First-principles data

| Crystal | Symmetry | Method | Result |
|---|---|---|---|
| PdGeTeS₂ | #12 | r²SCAN+rVV10 | elastic constant C44 21.2 GPa; elastic constant C55 2.5 GPa; elastic constant C66 8.4 GPa; elastic constant C15 1.6 GPa; elastic constant C25 0.4 GPa; elastic constant C35 -2.3 GPa |
| Sc2Mn3Al | C2 | r²SCAN | elastic constant C44 59.1 GPa; elastic constant C55 58.8 GPa; elastic constant C66 63.1 GPa; elastic constant C15 -8.7 GPa; elastic constant C25 9.3 GPa; elastic constant C35 -0.1 GPa |
| SrCaMnGaO₅ | #5 | r²SCAN+U and HSE06 | elastic constant C44 65.6 GPa; elastic constant C55 66.9 GPa; elastic constant C66 67.5 GPa; elastic constant C15 -14.1 GPa; elastic constant C25 4.9 GPa; elastic constant C35 10.1 GPa |
| SrAu₄Cd₂ | #139 | r²SCAN | elastic constant C11 133 GPa; elastic constant C12 75.9 GPa; elastic constant C13 58.1 GPa; elastic constant C33 136 GPa; elastic constant C44 17.4 GPa; elastic constant C66 23.1 GPa |
| AgTeS₂ | #31 | r²SCAN+rVV10 | elastic constant C11 51.6 GPa; elastic constant C12 12.7 GPa; elastic constant C13 16.6 GPa; elastic constant C22 94.6 GPa; elastic constant C23 34.2 GPa; elastic constant C33 44.9 GPa |
| Ag₂FeGeSe₄ | #31 | r²SCAN | elastic constant C11 77.5 GPa; elastic constant C12 38.6 GPa; elastic constant C13 32.6 GPa; elastic constant C22 76.1 GPa; elastic constant C23 44.5 GPa; elastic constant C33 94.0 GPa |
| CoSbO4 | Cmmm | r²SCAN+U | elastic constant C44 137 GPa; elastic constant C55 148 GPa; elastic constant C66 52.9 GPa |
| C₁₄H₉Cu₂N₅S₂ | #4 | r²SCAN+rVV10 | elastic constant C46 1.7 GPa |
| C8H12N2O3 | P-1 | r²SCAN+rVV10 | elastic constant C24 1.4 GPa; elastic constant C25 -3.6 GPa; elastic constant C26 0.8 GPa; elastic constant C34 5.0 GPa; elastic constant C35 -6.3 GPa; elastic constant C36 -3.4 GPa |
| SrPdAl | #57 | r²SCAN | elastic constant C11 74.2 GPa; elastic constant C12 47.9 GPa; elastic constant C13 23.6 GPa; elastic constant C22 96.5 GPa; elastic constant C23 59.8 GPa; elastic constant C33 93.7 GPa |
| La4AgAl | P4/mmm | r²SCAN | elastic constant C11 62.8 GPa; elastic constant C12 24.8 GPa; elastic constant C13 27.9 GPa; elastic constant C33 41.5 GPa; elastic constant C44 30.1 GPa; elastic constant C66 23.2 GPa |
| Sr2PdSi3 | P6/mmm | r²SCAN | elastic constant C11 162 GPa; elastic constant C12 48.0 GPa; elastic constant C13 35.9 GPa; elastic constant C33 88.2 GPa; elastic constant C44 37.8 GPa |
| Zn₃V₂TeO₁₀ | #14 | r²SCAN | elastic constant C46 0.7 GPa |
| AgCu₂F₄ | #15 | r²SCAN | elastic constant C44 13.4 GPa; elastic constant C55 10.2 GPa; elastic constant C15 14.2 GPa; elastic constant C25 13.9 GPa; elastic constant C35 3.3 GPa |
| Ca4LaAg5 | P4/mmm | r²SCAN | elastic constant C11 56.7 GPa; elastic constant C12 33.6 GPa; elastic constant C13 33.2 GPa; elastic constant C33 63.2 GPa; elastic constant C44 19.9 GPa; elastic constant C66 21.2 GPa |
| Sr6CuSb2 | P-62m | r²SCAN+rVV10 | elastic constant C11 52.4 GPa; elastic constant C12 19.0 GPa; elastic constant C13 17.2 GPa; elastic constant C33 47.7 GPa; elastic constant C44 20.8 GPa |